Calculated properties

Compound	Space group	Theory	Result
Ag2InAlSSe3	P1	SCAN	calculated bandgap 1.1 eV
Ga2S2Se	Imm2	LDA	E_f -0.7 eV per atom